Calculated properties

HfTaB4 (Immm)
functional: r2SCAN
states at the Fermi level per eV per atom of its element (Hf 5d): 0.29
states at the Fermi level per eV per atom of its element (Ta 5d): 0.62
states at the Fermi level per eV per atom of its element (B 2p): 0.082

Y2NiIr2 (C2/c)
functional: r2SCAN
states at the Fermi level per eV per atom of its element (Y 4d): 0.38
states at the Fermi level per eV per atom of its element (Ni 3d): 0.81
states at the Fermi level per eV per atom of its element (Ir 5d): 0.68

Sr4Ta3O10 (I4/mmm)
functional: r2SCAN
states at the Fermi level per eV per atom of its element (Sr 4d): 0.10
states at the Fermi level per eV per atom of its element (Ta 5d): 0.96
states at the Fermi level per eV per atom of its element (O 2p): 0.050

Ca2NiFeN2 (Pmmm)
functional: r2SCAN
states at the Fermi level per eV per atom of its element (Ca 3d): 0.032
states at the Fermi level per eV per atom of its element (Ni 3d): 0.099
states at the Fermi level per eV per atom of its element (Fe 3d): 0.024
states at the Fermi level per eV per atom of its element (N 2p): 0.026

GdCu5 (F-43m)
functional: r2SCAN
states at the Fermi level per eV per atom of its element (Gd 5d): 0.90
states at the Fermi level per eV per atom of its element (Gd 4f): 0.039
states at the Fermi level per eV per atom of its element (Cu 3d): 0.13

Ba4BiTe3 (Pm-3m)
functional: r2SCAN+rVV10
states at the Fermi level per eV per atom of its element (Ba 5d): 0.16
states at the Fermi level per eV per atom of its element (Bi 6s): 0.008
states at the Fermi level per eV per atom of its element (Bi 6p): 2.08
states at the Fermi level per eV per atom of its element (Te 5s): 0.001
states at the Fermi level per eV per atom of its element (Te 5p): 0.077

BaPt6Ga4 (P-6m2)
functional: r2SCAN
states at the Fermi level per eV per atom of its element (Ba 5d): 0.57
states at the Fermi level per eV per atom of its element (Pt 5d): 0.36
states at the Fermi level per eV per atom of its element (Ga 4s): 0.081
states at the Fermi level per eV per atom of its element (Ga 4p): 0.36

Y5RhPd2 (Pbam)
functional: r2SCAN
states at the Fermi level per eV per atom of its element (Y 4d): 0.88
states at the Fermi level per eV per atom of its element (Rh 4d): 0.099
states at the Fermi level per eV per atom of its element (Pd 4d): 0.11

TiVAl6 (P4/mmm)
functional: r2SCAN
states at the Fermi level per eV per atom of its element (Ti 3d): 0.84
states at the Fermi level per eV per atom of its element (V 3d): 1.10
states at the Fermi level per eV per atom of its element (Al 3p): 0.077

Ba3Ag4Al2 (C2/m)
functional: r2SCAN
states at the Fermi level per eV per atom of its element (Ba 5d): 0.65
states at the Fermi level per eV per atom of its element (Ag 4d): 0.040
states at the Fermi level per eV per atom of its element (Al 3p): 0.77

Ag4PaF10 (I4/m)
functional: r2SCAN
states at the Fermi level per eV per atom of its element (Ag 4d): 2.04
states at the Fermi level per eV per atom of its element (Pa 6d): 0.022
states at the Fermi level per eV per atom of its element (Pa 5f): 0.10
states at the Fermi level per eV per atom of its element (F 2p): 0.30

BaNiS2 (P4/nmm)
functional: r2SCAN
states at the Fermi level per eV per atom of its element (Ba 5d): 0.057
states at the Fermi level per eV per atom of its element (Ni 3d): 0.62
states at the Fermi level per eV per atom of its element (S 3p): 0.23

CaCoIrGe2 (I-4m2)
functional: r2SCAN
states at the Fermi level per eV per atom of its element (Ca 3d): 0.18
states at the Fermi level per eV per atom of its element (Co 3d): 0.52
states at the Fermi level per eV per atom of its element (Ir 5d): 0.26
states at the Fermi level per eV per atom of its element (Ge 4s): 0.031
states at the Fermi level per eV per atom of its element (Ge 4p): 0.17

NbCr4Al (F-43m)
functional: r2SCAN
states at the Fermi level per eV per atom of its element (Nb 4d): 0.14
states at the Fermi level per eV per atom of its element (Cr 3d): 0.53
states at the Fermi level per eV per atom of its element (Al 3p): 0.048

ordered Hf0.25Zr0.75As0.5P0.5 (P3m1)
functional: r2SCAN
states at the Fermi level per eV per atom of its element (Hf 5d): 0.41
states at the Fermi level per eV per atom of its element (Zr 4d): 0.47
states at the Fermi level per eV per atom of its element (As 4s): 0.005
states at the Fermi level per eV per atom of its element (As 4p): 0.043
states at the Fermi level per eV per atom of its element (P 3p): 0.030

Ag3Zn4Ga (P4/mmm)
functional: r2SCAN
states at the Fermi level per eV per atom of its element (Ag 4d): 0.043
states at the Fermi level per eV per atom of its element (Zn 3d): 0.007
states at the Fermi level per eV per atom of its element (Ga 4s): 0.14
states at the Fermi level per eV per atom of its element (Ga 4p): 0.26

Ba3PbFe2O9 (P-3m1)
functional: r2SCAN+U
states at the Fermi level per eV per atom of its element (Ba 5d): 0.002
states at the Fermi level per eV per atom of its element (Pb 6s): 0.006
states at the Fermi level per eV per atom of its element (Pb 6p): 0.015
states at the Fermi level per eV per atom of its element (Fe 3d): 0.12
states at the Fermi level per eV per atom of its element (O 2p): 0.18

SrAg4In4 (I4/m)
functional: r2SCAN
states at the Fermi level per eV per atom of its element (Sr 4d): 0.48
states at the Fermi level per eV per atom of its element (Ag 4d): 0.036
states at the Fermi level per eV per atom of its element (In 5s): 0.090
states at the Fermi level per eV per atom of its element (In 5p): 0.35

La2Pd4Ge3Sb (P-4m2)
functional: r2SCAN
states at the Fermi level per eV per atom of its element (Sb 5p): 0.39

La2MgAu4Sn3 (P-4m2)
functional: r2SCAN
states at the Fermi level per eV per atom of its element (La 5d): 0.66
states at the Fermi level per eV per atom of its element (La 4f): 0.099
states at the Fermi level per eV per atom of its element (Au 5d): 0.068
states at the Fermi level per eV per atom of its element (Sn 5s): 0.022
states at the Fermi level per eV per atom of its element (Sn 5p): 0.28

NdNiGa4 (Cmcm)
functional: r2SCAN
states at the Fermi level per eV per atom of its element (Nd 5d): 0.43
states at the Fermi level per eV per atom of its element (Ni 3d): 0.33
states at the Fermi level per eV per atom of its element (Ga 4s): 0.052
states at the Fermi level per eV per atom of its element (Ga 4p): 0.22

Ca2PdAl7 (P-4m2)
functional: r2SCAN
states at the Fermi level per eV per atom of its element (Ca 3d): 0.31
states at the Fermi level per eV per atom of its element (Pd 4d): 0.22
states at the Fermi level per eV per atom of its element (Al 3p): 0.26

Gd8CrTe13Cl (Cmc21)
functional: r2SCAN+rVV10
states at the Fermi level per eV per atom of its element (Gd 5d): 0.016
states at the Fermi level per eV per atom of its element (Gd 4f): 0.003
states at the Fermi level per eV per atom of its element (Cr 3d): 0.004
states at the Fermi level per eV per atom of its element (Te 5s): 0.00
states at the Fermi level per eV per atom of its element (Te 5p): 0.037
states at the Fermi level per eV per atom of its element (Cl 3p): 0.002

La2Pd3PtP4 (P-4m2)
functional: r2SCAN
states at the Fermi level per eV per atom of its element (La 5d): 0.26
states at the Fermi level per eV per atom of its element (La 4f): 0.073
states at the Fermi level per eV per atom of its element (Pd 4d): 0.21
states at the Fermi level per eV per atom of its element (Pt 5d): 0.34
states at the Fermi level per eV per atom of its element (P 3p): 0.27